[r²SCAN] Co4P4Sc3 (space group Immm) (remark: metallic, and in good metals electrons carry most of the heat): ratio of bulk modulus to shear modulus = 1.41, P-wave velocity V_P = 7.46 km s⁻¹, v_t = 4.51 km s⁻¹, mean acoustic wave velocity = 4.98 km s⁻¹, θ_D = 629 K, minimal lattice thermal conductivity (k_min) = 1.7 W/(m·K)
[r2SCAN+rVV10] MoS6Ta2 (space group C2/m): bare plasma frequency ω_pl = 1.55 eV, root-mean-square Fermi velocity = 2.66 ×10⁵ m/s, resistivity–mean free path product (ρλ) = 58.7 ×10⁻¹⁶ Ω m², smallest principal plasma frequency = 0.87 eV, max. plasma freq. = 2.31 eV, figure of merit ρλ along the optimal transport axis = 28.4 ×10⁻¹⁶ Ω m²
[r2SCAN+rVV10] AgSbTe2 (space group R-3m): Ag-4d N(E_F) per eV per Ag atom = 0.062, Sb-5s N(E_F) per eV per Sb atom = 0.084, Sb-5p N(E_F) per eV per Sb atom = 0.17, Te-5s N(E_F) per eV per Te atom = 0.010, Te-5p N(E_F) per eV per Te atom = 0.26
[r2SCAN+rVV10] La2Si2O7 (011) on a Si (110) substrate: work of separation (WoS) = 0.98 J m⁻², shortest interatomic distance across the interface = 1.71 Å, interface dipole barrier = -3.02 eV
[r²SCAN] Ir2Ni2Rh5 (space group P-1): heat of formation = 0.0 eV/atom
[r2SCAN+U] CsNpVI6 (space group P312): site-resolved magnetic moment (Np) = 3.87 μ_B, site-resolved magnetic moment (V) = 2.73 μ_B
[r2SCAN+rVV10] Cs2HgTe2 (space group I4/mmm): principal EFG component V_zz at the Cs site = 11.2 ×10²¹ V/m², cesium electric field gradient (EFG) asymmetry parameter = 0.00, magnitude of e²qQ/h at the Cs site = 0.932 MHz, highest NQR transition frequency for Cs = 0.200 MHz, principal EFG component V_zz at the Te site = 52.8 ×10²¹ V/m², tellurium electric field gradient (EFG) asymmetry parameter = 0.00
[r2SCAN+rVV10] AgAlBeCdS4 (space group I-4): average volume per atom = 20 Å³/atom
[r²SCAN] Ta6VW (space group I4/mmm): heat of formation = 0.0 eV/atom
[r²SCAN] O6TeW (space group Fm-3m): heat of formation = -1.6 eV/atom
[r²SCAN] Hf2MnV3 (space group R-3m): frequency of the lowest Γ-point optical mode (negative values denote imaginary frequencies) = 144.8 cm⁻¹
[r2SCAN+U shifted to the HSE06 gap] potassium red bronze (KMo3O9): refractive index along the b axis at 589 nm = 1.35, n(589 nm) at 23° from the a axis = 2.32, principal index of refraction at λ = 589 nm with vibration direction 25° from c = 3.15
[r2SCAN + SOC] Ag2SSnTe2 (space group Cmc2_1), conduction-band electrons (remark: The undoped crystal's own electrons and holes change the coefficient by 10 μV/K or more up to 10¹⁸ per cm³ at 300 K, up to 10¹⁹ at 600 K and up to 10¹⁹ at 900 K, and the second set's often at heavier doping and lower temperature too. Those values hang on the gap, and on giving electrons and holes the same relaxation time. r2SCAN usually makes a gap too narrow. HSE06 gives these bands a gap of 0.52 eV): S (300 K, doping 1e+18 cm⁻³) = -176 uV/K, S (300 K, doping 1e+19 cm⁻³) = -66 uV/K, S (300 K, doping 1e+20 cm⁻³) = -59 uV/K
[r²SCAN] Co3S4 (space group C2/m): average net Bader charge per Co atom = 0.64 e, average net Bader charge per S atom = -0.48 e
[r²SCAN] Au2F8Mg (space group P2_1/c): electron Fröhlich coupling constant = 4.56, conduction-band polaron binding energy = 230 meV, effective longitudinal optical phonon frequency = 49 meV
[r²SCAN] amorphous Co-Zr-B alloy (8 at.% Zr and 6 at.% B, balance Co) (remark: a learned potential made the glass): c_v (harmonic, 100 K) = 0.229 J g⁻¹ K⁻¹, c_v (harmonic, 150 K) = 0.307 J g⁻¹ K⁻¹, c_v (harmonic, 200 K) = 0.348 J g⁻¹ K⁻¹, c_v (harmonic, 250 K) = 0.372 J g⁻¹ K⁻¹, c_v (harmonic, 300 K) = 0.386 J g⁻¹ K⁻¹, c_v (harmonic, 400 K) = 0.402 J g⁻¹ K⁻¹
[r2SCAN with HSE06 band edges] FLaSe (space group P6_3/mmc), Zr atom occupying a La lattice site, in the growth limit that most favours this defect (remark: further charges may be stable): defect formation energy ΔH_D,q (q = +1, E_F = E_V) = -0.41 eV, defect formation energy ΔH_D,q (q = 0, E_F = E_V) = 1.85 eV, defect formation energy ΔH_D,q (q = -1, E_F = E_V) = 5.03 eV
[PBEsol] BiNaSr, (10-10)-oriented slab, thickness ≈ 7 Å, indices referred to the ordered cell: cell parameter a = 4.919 Å, b lattice parameter = 8.305 Å, mean nearest-neighbour (NN) spacing = 3.181 Å, thickness between the outermost atoms = 5.665 Å
[r2SCAN+rVV10] C7H7N5O2S (space group P-1): elastic tensor component C24 = -4.0 GPa, elastic tensor component C25 = 0.2 GPa, elastic tensor component C26 = -2.8 GPa, elastic tensor component C34 = 1.4 GPa, elastic tensor component C35 = 4.0 GPa, elastic tensor component C36 = 0.0 GPa
[r²SCAN] BaMo2O8Zn (10-10) surface (space group P-3m1), terminated by O (out of MoO2) over MoO (out of MoO2) and 2 O: height of occupied surface states above the valence-band maximum (VBM) = 0.55 eV, energy separation of unfilled surface states below the conduction-band bottom = 0.16 eV, direction-averaged surface stress (tensile positive) = 0.1 N/m
[PBEsol] As2Ga4PSb (space group R3m): frequency of the lowest Γ-point optical mode (negative values denote imaginary frequencies) = 41.06 cm⁻¹
[r²SCAN] Ca3PdSi3 (space group C2/m): ρλ figure of merit along the worst transport axis = 61.6 ×10⁻¹⁶ Ω m²
[N12] CoMnNi3Pt4 (space group Imm2): magnetization M = 0.9 μB per atom
[r2SCAN+U] CeGaSn2Cl8 (space group P-1): computed minimum direct energy gap = 2.13 eV, computed band gap including spin-orbit coupling = 2.05 eV
[PBEsol] Np2Te5 (space group P4_2/nmc), +1.5% axial strain in the [110] direction (remark: doubtful: the k-mesh, or the interpolation on it, may be too coarse): highest spin moment of any atom = 3.442 μ_B
[HSE06 + SOC] Ba3ThSe7 (space group Imm2): undoped thermopower S at 900 K with relaxation time inversely proportional to the DOS = -996 uV/K
[r²SCAN] O6Sb2W (space group Pc): calculated density = 6.77 g/cm³, ΔE vs. competing phases = -22 meV/atom, cohesive energy (E_coh) = 5.18 eV/atom [measured: O6Sb2W (tungstibite, P21212): density 6.9 g/cm³ (single crystal)]
[r²SCAN] Ge3SY5 (space group P6_3/mcm): Y-4d N(E_F) per eV per Y atom = 0.69, Ge-4s N(E_F) per eV per Ge atom = 0.007, Ge-4p N(E_F) per eV per Ge atom = 0.072, S-3p N(E_F) per eV per S atom = 0.039
[r2SCAN+rVV10] MoTe4Ti4 (120) surface (space group I4/m): workfunction = 3.8 eV
[r²SCAN] Ge3O6Sn (space group R3): heat of formation = -1.6 eV/atom
[r²SCAN] CuNiZn (space group Imm2): principal EFG component V_zz at the Ni site = -1.65 ×10²¹ V/m², nickel electric field gradient (EFG) asymmetry parameter = 0.53, magnitude of e²qQ/h at the Ni site = 6.48 MHz, highest NQR transition frequency for Ni = 3.39 MHz, principal EFG component V_zz at the Cu site = -0.32 ×10²¹ V/m², copper electric field gradient (EFG) asymmetry parameter = 0.64
[r²SCAN] zinc-blende InN: heat of formation = -0.1 eV/atom [measured: InN (P63mc): formation enthalpy -4.8 kcal/mol (298 K)]